[PBE+D3(BJ)] monoclinic NbWS₂Se₂ (space group Cm): unit-cell volume = 226.9 Å³, number of formula units Z = 2
[DFT (PBEsol)] CuNi2Au3Ag3In6 (space group R3): cell volume (hexagonal axes, 45 atoms) = 843.9 Å³
[r2SCAN meta-GGA] SrCu9Al4 (space group I4/mcm): unit cell volume (56 atoms) = 807.5 Å³
[r2SCAN meta-GGA] hexagonal WSi₂: unit-cell volume = 120.2 Å³, number of atoms in the cell = 9
[r2SCAN meta-GGA] monoclinic Pb₂O₃ (space group P2₁/c): cell volume V (Z = 4) = 312.6 Å³, volume per atom = 15.63 Å³
[DFT (PBEsol)] tetragonal Ti₄C₅ (space group I4/m): unit-cell volume = 195.8 Å³, number of formula units Z = 2
[r2SCAN meta-GGA] orthorhombic HfNiAl (space group Pnma): unit cell volume = 186.1 Å³, number of atoms in the cell = 12, volume per atom = 15.51 Å³
[optB88-vdW] tetragonal WHfCN (space group P4/mmm): volume of the unit cell = 44.47 Å³, number of formula units Z = 1
[r²SCAN+U] monoclinic Fe₂(AsO₄)(PO₄) (space group C2): volume of the conventional unit cell = 412.1 Å³, number of formula units Z = 2
[r2SCAN meta-GGA] trigonal HfZrCN (space group P3m1): cell volume (Z = 1) = 49.20 Å³
[DFT-LDA] trigonal YGaN₂ (space group P3m1): cell volume = 114.1 Å³, number of formula units Z = 2
[r2SCAN meta-GGA] monoclinic Sr₂FeAl₃O₈ (space group P2₁): unit cell volume (28 atoms) = 392.8 Å³, volume per atom = 14.03 Å³
[DFT (PBEsol)] monoclinic Ti₄CoSe₈ (space group C2/m): unit cell volume = 485.1 Å³, number of atoms in the cell = 26, volume per atom = 18.66 Å³
[DFT-LDA] monoclinic BiSb₃S₆ (space group Pm): cell volume (Z = 1) = 232.6 Å³
[DFT (PBEsol)] cubic Na₃LuO₃ (space group Pm-3m): cell volume (7 atoms) = 96.20 Å³
[DFT (PBEsol)] triclinic CuZrF₆ (space group P-1): cell volume V (8 atoms) = 119.5 Å³